Simulation summary

YAlSi [Cmcm] was studied in r²SCAN, where its average energy of a set of vacancies equals 1.79 eV.